DFT results

According to r²SCAN, CaPt4Ge12 (Im-3) has a calculated band gap including spin-orbit coupling of 0.00 eV.